[vdW-DF-cx] Sr2Mo4Si3GeC2 [I4mm] (remark: doubtful: it includes the strain energy of another functional's geometry): enthalpy of mixing ΔH_mix from the P4/mmm end members SrMo2Si2C and SrMo2Ge2C = -0.871 meV atom⁻¹